Calculated properties

r2SCAN run on L12 NbRu3 in Pm-3m finished: plasma frequency ωp = 7.86 eV, Fermi-surface rms average of vF = 5.77 ×10⁵ m/s, ρ0λ product = 4.91 ×10⁻¹⁶ Ω m²
r2SCAN run on Fe3Ni12Ga in P4/mmm finished: plasma frequency ωp = 5.16 eV, Fermi-surface rms average of vF = 4.65 ×10⁵ m/s, ρ0λ product = 11.1 ×10⁻¹⁶ Ω m², ωp,min = 4.82 eV, highest plasma frequency ωp in any direction = 5.31 eV, figure of merit ρλ along the optimal transport axis = 10.2 ×10⁻¹⁶ Ω m²
r2SCAN+rVV10 run on La5AgTe4 in Immm finished: plasma frequency ωp = 2.20 eV, Fermi-surface rms average of vF = 3.14 ×10⁵ m/s, ρ0λ product = 35.1 ×10⁻¹⁶ Ω m², ωp,min = 1.48 eV, highest plasma frequency ωp in any direction = 2.71 eV, figure of merit ρλ along the optimal transport axis = 23.9 ×10⁻¹⁶ Ω m²
r2SCAN run on HfNb2Be9 in R-3m finished: plasma frequency ωp = 3.19 eV, Fermi-surface rms average of vF = 3.66 ×10⁵ m/s, ρ0λ product = 19.5 ×10⁻¹⁶ Ω m², ωp,min = 2.86 eV, highest plasma frequency ωp in any direction = 3.34 eV, figure of merit ρλ along the optimal transport axis = 17.5 ×10⁻¹⁶ Ω m²
r2SCAN run on LaMn2C2 in I4/mmm finished: plasma frequency ωp = 3.71 eV, Fermi-surface rms average of vF = 3.81 ×10⁵ m/s, ρ0λ product = 14.8 ×10⁻¹⁶ Ω m², ωp,min = 3.11 eV, highest plasma frequency ωp in any direction = 3.98 eV, figure of merit ρλ along the optimal transport axis = 13.3 ×10⁻¹⁶ Ω m²
r2SCAN run on V2Ni3Ru in Cmmm finished: plasma frequency ωp = 3.23 eV, Fermi-surface rms average of vF = 2.24 ×10⁵ m/s, ρ0λ product = 12.5 ×10⁻¹⁶ Ω m², ωp,min = 2.63 eV, highest plasma frequency ωp in any direction = 3.72 eV, figure of merit ρλ along the optimal transport axis = 9.48 ×10⁻¹⁶ Ω m²
r2SCAN run on monoclinic ThC2 finished: plasma frequency ωp = 5.71 eV, Fermi-surface rms average of vF = 7.70 ×10⁵ m/s, ρ0λ product = 11.9 ×10⁻¹⁶ Ω m², ωp,min = 3.71 eV, highest plasma frequency ωp in any direction = 6.73 eV, figure of merit ρλ along the optimal transport axis = 8.68 ×10⁻¹⁶ Ω m²
r2SCAN run on SrCaSn in P6_3/mmc finished: plasma frequency ωp = 1.35 eV, Fermi-surface rms average of vF = 5.30 ×10⁵ m/s, ρ0λ product = 148 ×10⁻¹⁶ Ω m², ωp,min = 1.29 eV, highest plasma frequency ωp in any direction = 1.46 eV, figure of merit ρλ along the optimal transport axis = 138 ×10⁻¹⁶ Ω m²
r2SCAN run on CuAl in P-6m2 finished: plasma frequency ωp = 6.16 eV, Fermi-surface rms average of vF = 9.65 ×10⁵ m/s, ρ0λ product = 13.7 ×10⁻¹⁶ Ω m², ωp,min = 6.10 eV, highest plasma frequency ωp in any direction = 6.30 eV, figure of merit ρλ along the optimal transport axis = 12.7 ×10⁻¹⁶ Ω m²
r2SCAN run on Sr2AgGe3 in Fmmm finished: plasma frequency ωp = 1.62 eV, Fermi-surface rms average of vF = 4.35 ×10⁵ m/s, ρ0λ product = 83.3 ×10⁻¹⁶ Ω m², ωp,min = 1.29 eV, highest plasma frequency ωp in any direction = 1.93 eV, figure of merit ρλ along the optimal transport axis = 61.7 ×10⁻¹⁶ Ω m²
r2SCAN run on YZr2Zn2 in Cmcm finished: plasma frequency ωp = 2.48 eV, Fermi-surface rms average of vF = 2.60 ×10⁵ m/s, ρ0λ product = 22.7 ×10⁻¹⁶ Ω m², ωp,min = 1.71 eV, highest plasma frequency ωp in any direction = 2.99 eV, figure of merit ρλ along the optimal transport axis = 16.2 ×10⁻¹⁶ Ω m²
r2SCAN run on ScCo2AlC in Cmcm finished: plasma frequency ωp = 3.24 eV, Fermi-surface rms average of vF = 3.06 ×10⁵ m/s, ρ0λ product = 15.0 ×10⁻¹⁶ Ω m², ωp,min = 2.75 eV, highest plasma frequency ωp in any direction = 3.55 eV, figure of merit ρλ along the optimal transport axis = 12.6 ×10⁻¹⁶ Ω m²